DFT results

* CuBSe₂ [Pna2₁, No. 33], Seᵢ defect, at the allowed chemical potentials that minimize its formation energy: r2SCAN with HSE06 band edges formation energy for EF in the middle of the band gap 3.44 eV
* rhombohedral diantimony tritelluride, Taᵢ defect, at the allowed chemical potentials that minimize its formation energy: r2SCAN+rVV10 with HSE06 band edges formation energy for EF in the middle of the band gap 2.56 eV
* ordered ZnTe₀.₅Se₀.₅ [P3m1, No. 156], Te_Zn defect, 1b site (1/3, 2/3, 0.47), under the growth conditions most favorable for the defect: r2SCAN+rVV10 with HSE06 band edges formation energy for EF in the middle of the band gap 2.37 eV
* La(CN₂)F [Cmcm, No. 63], V_La defect, reservoirs: phases into which the host would decompose: r2SCAN with HSE06 band edges (remark: further charges may be stable) formation energy for EF in the middle of the band gap 6.33 eV
* DyPS₄ [I4₁/acd, No. 142], Y_Dy defect, 8b (0 0.25 0.12), allowed μi giving the lowest defect E_form: r2SCAN with HSE06 band edges formation energy for EF in the middle of the band gap -0.06 eV
* Sc₂SeS₂ [Immm, No. 71], Scᵢ defect, at the allowed chemical potentials that minimize its formation energy: r2SCAN with HSE06 band edges (remark: further charges may be stable) formation energy for EF in the middle of the band gap -1.04 eV
* Ba2SrAs4 [Fdd2], Se on As's site, site 16b at 0.09 0.33 1.0, in the growth that favours it most: r2SCAN+rVV10 with HSE06 band edges formation energy for EF in the middle of the band gap 1.00 eV
* skutterudite iridium triphosphide, Se_P defect, at the allowed chemical potentials that minimize its formation energy: r2SCAN with HSE06 band edges formation energy for EF in the middle of the band gap 1.15 eV
* ordered ZnTe₀.₈S₀.₂ [Imm2, No. 44], N_S defect, at the allowed chemical potentials that minimize its formation energy: r2SCAN+rVV10 with HSE06 band edges formation energy for EF in the middle of the band gap 1.09 eV
* BaSb₂Se₄ [P2₁/c, No. 14], Sb_Ba defect, Wyck. 4e, frac. coords 0.34 0.7 0.9, defect's lowest-energy growth limit: r2SCAN+rVV10 with HSE06 band edges (remark: further charges may be stable) formation energy for EF in the middle of the band gap 0.59 eV
* AgZn₂InS₄ [I4̄2m, No. 121], V_S defect, at the allowed chemical potentials that minimize its formation energy: r2SCAN with HSE06 band edges formation energy for EF in the middle of the band gap 1.86 eV
* BeCdSi₂P₄ [I4̄, No. 82], P_Si defect, 2d site at (0, 0.5, 0.75), at the chemical potential limit giving the lowest defect formation energy: r2SCAN with HSE06 band edges (remark: further charges may be stable) formation energy for EF in the middle of the band gap 0.62 eV
* Y₆SeO₁₂ [R3̄, No. 148], V_Y defect, reservoirs: phases into which the host would decompose: r2SCAN with HSE06 band edges formation energy for EF in the middle of the band gap 4.28 eV
* ZnWO₃F₂ [Cmcm, No. 63], V_F defect, at the allowed chemical potentials that minimize its formation energy: r2SCAN with HSE06 band edges (remark: further charges may be stable) formation energy for EF in the middle of the band gap -0.43 eV
* GeSiS₃ [P2₁/c, No. 14], V_S defect, Wyck. 4e, frac. coords 0.51 0.74 0.8, defect's lowest-energy growth limit: r2SCAN+rVV10 with HSE06 band edges (remark: further charges may be stable) formation energy for EF in the middle of the band gap 2.07 eV
* CdCN2 [R-3m], Li on Cd's site, in equilibrium with the phases into which the crystal would decompose: r2SCAN with HSE06 band edges formation energy for EF in the middle of the band gap 0.31 eV
* Ag₂CdSiSe₃S [Cm, No. 8], V_S defect, at the allowed chemical potentials that minimize its formation energy: r2SCAN+rVV10 with HSE06 band edges formation energy for EF in the middle of the band gap 1.32 eV
* YAlTeO6 [P-31c], Te on Al's site, in the growth that favours it most: r2SCAN with HSE06 band edges (remark: further charges may be stable) formation energy for EF in the middle of the band gap 2.59 eV
* AgZn2AlSe4 [I-42m], N on Se's site, in the growth that favours it most: r2SCAN with HSE06 band edges (remark: further charges may be stable) formation energy for EF in the middle of the band gap 2.66 eV
* Cu₂CdSnS₄ (copper cadmium tin sulphide) [Pmn2₁, No. 31], V_S defect, 4b (0.26 0.15 0.36), allowed μi giving the lowest defect E_form: r2SCAN with HSE06 band edges (remark: further charges may be stable) formation energy for EF in the middle of the band gap 0.89 eV
* tetragonal zinc diphosphide, O_P defect, 8b (0.01 0.02 0.37), allowed μi giving the lowest defect E_form: r2SCAN with HSE06 band edges formation energy for EF in the middle of the band gap 2.44 eV
* Rb₂GeS₃ [C2/m, No. 12], V_Ge defect, at the allowed chemical potentials that minimize its formation energy: r2SCAN+rVV10 with HSE06 band edges formation energy for EF in the middle of the band gap 0.67 eV
* KSi₂P₃ [C2/c, No. 15], S_P defect, Wyckoff site 8f, x = 0.17, y = 0.06, z = 0.94, optimal growth conditions for forming this defect: r2SCAN with HSE06 band edges (remark: further charges may be stable) formation energy for EF in the middle of the band gap 0.10 eV
* ordered Ga₀.₂₅Al₀.₇₅Sb [P4̄3m, No. 215], V_Al defect, at the allowed chemical potentials that minimize its formation energy: r2SCAN+rVV10 with HSE06 band edges formation energy for EF in the middle of the band gap 2.47 eV
* Al5As3S3 [Pmm2], Mg on Al's site, site 2g at 0 0.35 0.03, in the growth that favours it most: r2SCAN with HSE06 band edges (remark: further charges may be stable) formation energy for EF in the middle of the band gap 0.92 eV
* half-Heusler ZrNiSn [F-43m], In on Sn's site, in the growth that favours it most: r2SCAN with HSE06 band edges formation energy for EF in the middle of the band gap 0.28 eV
* TeSe₂ [R3̄m, No. 166], Hᵢ defect, at the allowed chemical potentials that minimize its formation energy: r2SCAN+rVV10 with HSE06 band edges formation energy for EF in the middle of the band gap 0.89 eV
* ordered In₀.₂₅Ga₁.₇₅O₃ [P1̄, No. 2], In_Ga defect, Wyckoff 2i, x = 0.28, y = 0.04, z = 0.04, growth conditions giving the defect its lowest formation energy: r2SCAN with HSE06 band edges formation energy for EF in the middle of the band gap 0.30 eV
* BeGeN₂ [Pna2₁, No. 33], Geᵢ defect, reservoirs: phases into which the host would decompose: r2SCAN with HSE06 band edges (remark: further charges may be stable) formation energy for EF in the middle of the band gap 9.29 eV
* ZrS₂ (zirconium disulphide) [R3̄m, No. 166], Cl_S defect, 6c site at fractional coordinates (0, 0, 0.21), growth optimized for forming this defect: r2SCAN+rVV10 with HSE06 band edges formation energy for EF in the middle of the band gap -0.44 eV
* GaAl₂P₃ [Cc, No. 9], Ga_Al defect, Wyckoff site 4a, (x, y, z) = (0.5, 0.08, 0.5), atomic chemical potentials minimizing the defect formation energy: r2SCAN with HSE06 band edges formation energy for EF in the middle of the band gap 0.00 eV
* Zn₂GeSiP₄ [I4̄, No. 82], Sb_Ge defect, at the allowed chemical potentials that minimize its formation energy: r2SCAN with HSE06 band edges formation energy for EF in the middle of the band gap 1.19 eV